First-principles data

| Compound | Symmetry | Method | Result |
|---|---|---|---|
| hexagonal Ca6IrTe2 | P-62m, No. 189 | r2SCAN+rVV10 | closest Ca–Ir contact distance 2.96 Å; closest Ca–Te contact distance 3.23 Å |
| Pd2Pt4Bi | C2/m | DFT (r2SCAN) | d_NN(Pt–Pt) 2.70 Å; closest Pd–Bi contact distance 2.79 Å |
| triclinic V5W2Cr2 | P-1, No. 2 | DFT (r2SCAN) | d_NN(Cr–Cr) 2.49 Å; d_NN(V–V) 2.52 Å; closest V–W contact distance 2.59 Å |
| triclinic C14H11LiO4 | P-1, No. 2 | r2SCAN+rVV10 | closest H–O contact distance 1.01 Å; closest H–C contact distance 1.08 Å; closest C–O contact distance 1.23 Å; d_NN(C–C) 1.38 Å; closest Li–O contact distance 1.90 Å |
| V4Ir5Ga | P4/mmm | DFT (r2SCAN) | closest V–Ir contact distance 2.63 Å; closest Ir–Ga contact distance 2.65 Å |
| orthorhombic Ca3Pd5Ga6 | Pmmn, No. 59 | DFT (r2SCAN) | closest Pd–Ga contact distance 2.55 Å; closest Ca–Pd contact distance 2.97 Å; closest Ca–Ga contact distance 2.99 Å |
| hexagonal Ba3Nb6Si4O26 | P-62m, No. 189 | DFT (r2SCAN) | closest Si–O contact distance 1.60 Å; closest Nb–O contact distance 1.92 Å; closest Ba–O contact distance 2.88 Å |
| Ca2In5Bi | Pbam | DFT (r2SCAN) | closest Ca–Bi contact distance 3.25 Å; d_NN(In–In) 3.25 Å |
| monoclinic Sr4Ga2Bi5 | P2/m, No. 10 | r2SCAN+rVV10 | d_NN(Ga–Ga) 2.42 Å; closest Ga–Bi contact distance 2.76 Å; d_NN(Bi–Bi) 3.34 Å; closest Sr–Bi contact distance 3.46 Å |
| tetragonal Sc2Pt9Bi | P4/mmm, No. 123 | DFT (r2SCAN) | d_NN(Pt–Pt) 2.79 Å; closest Sc–Pt contact distance 2.80 Å; closest Pt–Bi contact distance 2.84 Å |
| monoclinic Cd3O2Cl2 | P21/c, No. 14 | DFT (r2SCAN) | closest Cd–O contact distance 2.12 Å; closest Cd–Cl contact distance 2.73 Å |
| L12 LuAl3 | Pm-3m | DFT (r2SCAN) | closest Lu–Al contact distance 2.94 Å |
| monoclinic YAsP4 | P21/m, No. 11 | DFT (r2SCAN) | d_NN(P–P) 2.16 Å; closest As–P contact distance 2.32 Å; closest Y–P contact distance 2.95 Å |
| triclinic CuZn2F8 | P-1, No. 2 | r2SCAN+rVV10 | closest Cu–F contact distance 1.75 Å; closest Zn–F contact distance 1.95 Å |
| orthorhombic Sr3Ca4Ag4 | Immm, No. 71 | DFT (r2SCAN) | closest Ca–Ag contact distance 3.12 Å; closest Sr–Ag contact distance 3.36 Å |
| trigonal Ac3Al2MoO9 | P-3m1, No. 164 | r2SCAN+U | closest Al–O contact distance 1.89 Å; closest Mo–O contact distance 2.08 Å; closest Ac–O contact distance 2.76 Å |
| orthorhombic NiPt6Al2 | Fmmm, No. 69 | DFT (r2SCAN) | closest Pt–Al contact distance 2.56 Å; closest Ni–Pt contact distance 2.61 Å |
| tetragonal KAc2AlO5 | I4/mcm, No. 140 | DFT (r2SCAN) | closest Al–O contact distance 1.77 Å; closest Ac–O contact distance 2.47 Å; closest K–O contact distance 2.76 Å |
| triclinic C15H13ClN2O3 | P-1, No. 2 | r2SCAN+rVV10 | closest H–O contact distance 1.01 Å; closest H–N contact distance 1.03 Å; closest C–H contact distance 1.08 Å; closest C–O contact distance 1.23 Å; closest C–N contact distance 1.29 Å; d_NN(C–C) 1.38 Å |
| Mn14CoRu | Cmmm | DFT (r2SCAN) | closest Mn–Co contact distance 2.54 Å; d_NN(Mn–Mn) 2.58 Å; closest Mn–Ru contact distance 2.63 Å |
| tetragonal HgF | I4/mmm, No. 139 | r2SCAN+rVV10 | closest Hg–F contact distance 2.16 Å |
| monoclinic Cs5RbH6 | C2/m, No. 12 | r2SCAN+rVV10 | closest Rb–H contact distance 3.02 Å; closest Cs–H contact distance 3.11 Å |
| monoclinic BaWN3 | C2/m, No. 12 | DFT (r2SCAN) | d_NN(N–N) 1.32 Å; closest W–N contact distance 1.78 Å; closest Ba–N contact distance 2.65 Å |
| tetragonal EuOs4B4 | P42/n, No. 86 | DFT (r2SCAN) | d_NN(B–B) 1.78 Å; closest Os–B contact distance 2.13 Å; closest Eu–B contact distance 2.92 Å |